Al2Ni9Hf (P4/mmm, tetragonal) by r²SCAN + SOC => orbital moments (spins along c, Hf) -0.002 μB, orbital moments (spins along a, Hf) -0.002 μB
MnMo2WB4 (Amm2, orthorhombic) by r²SCAN + SOC => orbital moments (spins along b, Mo) 0.009 μB, orbital moments (spins along b, Mn) 0.044 μB, orbital moments (spins along a, W) -0.009 μB, orbital moments (spins along a, Mo) 0.003 μB
PdCoFe6 (R-3m, rhombohedral) by r²SCAN + SOC => orbital moments (spins along c, Co) 0.067 μB, orbital moments (spins along c, Pd) 0.050 μB, orbital moments (spins along a, Co) 0.067 μB, orbital moments (spins along a, Pd) 0.050 μB
NaCrSi2O6 (C2/c) by r²SCAN + SOC => orbital moments (spins along [−0.03 0 1], Cr) -0.027 μB, orbital moments (spins along b, Cr) -0.027 μB
Cs2TlVF6 (R-3m) by r²SCAN + SOC => orbital moments (spins along c, V) -0.030 μB, orbital moments (spins along a, V) -0.042 μB
GaMnCo2 (P4/mmm, tetragonal) by r²SCAN + SOC => orbital moments (spins along a, Co) 0.019 μB
Mn4GeSe8 (F-43m) by r²SCAN + SOC => orbital moments (spins along a, Mn) 0.021 μB
FeLa2BaS5 (I4/mcm, tetragonal) by r²SCAN + SOC => orbital moments (spins along c, Fe) 0.061 μB, orbital moments (spins along [110], Fe) 0.054 μB
ZrNb2Fe9 (R-3m) by r²SCAN + SOC => orbital moments (spins along c, Nb) -0.016 μB, orbital moments (spins along a, Nb) -0.017 μB
Fe3Zr2Hf (P4/mmm, tetragonal) by r²SCAN + SOC => orbital moments (spins along a, Zr) -0.001 μB
InFe4Ta (F-43m, cubic) by r²SCAN + SOC => orbital moments (spins along a, Ta) -0.058 μB, orbital moments (spins along a, Fe) 0.060 μB, orbital moments (spins along a, In) 0.003 μB
CoFeY (Imma, orthorhombic) by r²SCAN + SOC => orbital moments (spins along b, Co) 0.079 μB, orbital moments (spins along c, Co) 0.076 μB
CrTa2Ti (P4/mmm, tetragonal) by r²SCAN + SOC => orbital moments (spins along c, Ta) -0.013 μB, orbital moments (spins along a, Ta) -0.009 μB
GaCoFeMn (Pmmm, orthorhombic) by r²SCAN + SOC => orbital moments (spins along c, Co) 0.065 μB, orbital moments (spins along a, Co) 0.061 μB
VCr3GaSe8 (R3m, rhombohedral) by r²SCAN + SOC => orbital moments (spins along c, V) -0.032 μB, orbital moments (spins along a, V) -0.042 μB
ZrCrSr2O6 (I4/m, tetragonal) by r²SCAN + SOC => orbital moments (spins along c, Cr) -0.004 μB